Pt5Se4 in P21/c by DFT-HSE06 → unit cell volume (18 atoms) 333.0 Å³
orthorhombic Na6Fr2Te3Se in Fmm2, orthorhombic by DFT-PBEsol → unit cell volume (48 atoms) 1787 Å³